Crystal & Space group & Functional & Result \\
\hline
CuP$_3$Si$_{16}$Sn$_{12}$ & P1 & hybrid DFT (HSE06) & calculated least direct gap 0.36 eV; calculated band gap with spin-orbit coupling 0.24 eV \\
FeTa2S6 & Cm & hybrid DFT (HSE06) & calculated least direct gap 2.09 eV; calculated band gap with spin-orbit coupling 1.79 eV; calculated least direct gap with spin-orbit coupling 2.01 eV \\
cesium bismuth vanadium oxide Cs$_3$BiV$_2$O$_8$ & P-3m1 & DFT (r2SCAN) & calculated least direct gap 3.84 eV; calculated band gap with spin-orbit coupling 3.31 eV \\
Br$_5$CuGeTl$_2$ & Cmc2$_1$ & r2SCAN+rVV10 & calculated least direct gap 1.12 eV; calculated band gap with spin-orbit coupling 1.06 eV \\